With band alignment in G0W0 (on r²SCAN's bands), we obtain for lutetium oxysulfide (01-11) (P-3m1) a G0W0 ionization potential of the most stable surface of 6.84 eV and a surface EA (G0W0) of 2.07 eV.